Calculated properties

Hf3Co4Ge2Si2 (space group Immm)
functional: r2SCAN
magnetic moment per formula unit: 2.01 μB

CuInSiSe4 (space group I-4)
functional: r2SCAN
magnetic moment per formula unit: 0.00 μB

ScOs2Sb (space group Fm-3m)
functional: r2SCAN
magnetic moment: 0.00 μB per formula unit

ScMnAl2O6 (space group Pc)
functional: r2SCAN
remark: another spin order may be lower
magnetic moment per formula unit: 4.0 μB

HfV2O6 (space group P-3m1)
functional: PBE
remark: another spin order may be lower
net moment: 2.00 μB per formula unit

InAl7N8 (space group Cm)
functional: r2SCAN
magnetic moment: 0.00 μB/formula unit

InAlP2 (space group P-4m2)
functional: r²SCANh
net magnetic moment: 0.00 μB/formula unit

NbCoGa2 (space group P4/mmm)
functional: OFR2
remark: other calculations of this phase find no net moment
total spin moment: 0.52 μB/formula unit

LuZr4Pb3Se (space group P-31m)
functional: r2SCAN
net moment: 0.55 μB/formula unit

K3AlGe2Ta4O17 (space group C2/m)
functional: r2SCAN
total spin moment: 0.00 μB/formula unit

Bi4Ti3O12 (bismuth titanate) (space group I4/mmm)
functional: r2SCAN
magnetic moment per formula unit: 0.00 μB

Zn8Ga4TaSb3N16 (space group P1)
functional: HSEsol
total spin moment: 0.00 μB/formula unit